Calculated properties

## Ga₂B₅N₆P (R3m, no. 160)
PET-MAD-S 1.6 (machine-learned potential) results
lowest optical phonon at the zone centre (negative if imaginary): 87.72 cm⁻¹

## SnGeSi (C2/m, no. 12), -2.4% (100) biaxial strain, out-of-plane dimension fixed
PET-OMAD-S (machine-learned potential) results
lowest optical phonon at the zone centre (negative if imaginary): 46.39 cm⁻¹

## CsGaS2 (R-3m), on the lattice of CsScS2
PBEsol results
lowest optical phonon at the zone centre (negative if imaginary): 50.53 cm⁻¹
mean electronic relative permittivity: 6.711
long-wavelength refractive index (mean over directions): 2.591

## TlAuI2 (C2/m), +1% uniaxial strain along [001], other dimensions held
PBEsol results
lowest optical phonon at the zone centre (negative if imaginary): 27.98 cm⁻¹
mean electronic relative permittivity: 6.376
long-wavelength refractive index (mean over directions): 2.525

## H₄SnP₂F₂ (C2/m, no. 12), -3% (001) biaxial strain
PET-OMAD-S+D3(BJ) (machine-learned potential) results
lowest optical phonon at the zone centre (negative if imaginary): 46.88 cm⁻¹

## TiTaSb (I4/mmm, no. 139)
HSE03 results
lowest optical phonon at the zone centre (negative if imaginary): 97.71 cm⁻¹

## SbAl₃N₄ (Cm, no. 8)
PET-OMat-S (machine-learned potential) results
lowest optical phonon at the zone centre (negative if imaginary): 79.29 cm⁻¹

## Rh₂In₃ (P-3m1, no. 164), uniaxially strained by -2.4% along [0001]
r2SCAN results
lowest optical phonon at the zone centre (negative if imaginary): 103.5 cm⁻¹

## W4C3 (R3m)
PBEsol results
lowest optical phonon at the zone centre (negative if imaginary): 63.57 cm⁻¹

## HgAl₂ (Fm-3m, no. 225)
vdW-DF results
lowest optical phonon at the zone centre (negative if imaginary): 186.7 cm⁻¹

## Ru₃Pt₂Ni (P4/mmm, no. 123), -0.75% (100) biaxial strain
PBEsol results
lowest optical phonon at the zone centre (negative if imaginary): 91.43 cm⁻¹

## MgCoSb (F-43m, no. 216)
HSE06 results
lowest optical phonon at the zone centre (negative if imaginary): 193.0 cm⁻¹

## Rb2ZrBr5I (I4mm)
PET-MAD-S 1.6 (machine-learned potential) results
lowest optical phonon at the zone centre (negative if imaginary): -26.25 cm⁻¹

## Pd₆GeSi₂ (P-62m, no. 189)
SevenNet-0 (machine-learned potential) results
remark: doubtful: it relaxed to a cell whose proportions differ from the given one's by over 8%
lowest optical phonon at the zone centre (negative if imaginary): 40.09 cm⁻¹

## Sr₆SnO₈ (Fm-3m, no. 225)
MACE-MPA-0 (machine-learned potential) results
lowest optical phonon at the zone centre (negative if imaginary): 69.40 cm⁻¹

## Ga3Al2BP6 (P3m1), on the lattice of Ga3Al2BAs6
HSE06 results
lowest optical phonon at the zone centre (negative if imaginary): 59.18 cm⁻¹

## Zr₂BC (Amm2, no. 38)
HSE06 results
lowest optical phonon at the zone centre (negative if imaginary): 206.7 cm⁻¹

## Na₂AcBiSe₄ (P2/m, no. 10)
PBEsol results
lowest optical phonon at the zone centre (negative if imaginary): 42.06 cm⁻¹
mean electronic relative permittivity: 7.685
long-wavelength refractive index (mean over directions): 2.772

## MgInBr₂Cl (P4/mmm, no. 123), uniaxially strained by +3% along [110]
r2SCAN results
lowest optical phonon at the zone centre (negative if imaginary): -32.99 cm⁻¹

## RhNi₃Cu₄ (I4/mmm, no. 139)
r2SCAN results
remark: doubtful
lowest optical phonon at the zone centre (negative if imaginary): 125.7 cm⁻¹

## Cd3ZnSe3Te (Pm), -0.8% biaxial strain in the (010) plane
Stillinger-Weber (force field) results
lowest optical phonon at the zone centre (negative if imaginary): 69.65 cm⁻¹

## Cu₂ZnBr₄ (P-42m, no. 111)
PET-OMAD-S (machine-learned potential) results
lowest optical phonon at the zone centre (negative if imaginary): 49.26 cm⁻¹

## InAlPSb (R3m, no. 160)
MACE-MPA-0 (machine-learned potential) results
lowest optical phonon at the zone centre (negative if imaginary): 39.65 cm⁻¹

## BiSbSSe₂ (P3m1, no. 156)
LDA results
lowest optical phonon at the zone centre (negative if imaginary): 50.32 cm⁻¹